Simulation summary

According to SevenNet-l3i5 (machine-learned potential), cubic TiPdNiAl (F-43m, No. 216) has a volume of the unit cell of 225.9 Å³ and a number of formula units Z of 4.
According to DFT (r2SCAN), tetragonal Na5CuN2 (I4/mmm, No. 139) has a unit-cell volume of 367.6 Å³ and a number of atoms in the cell of 16.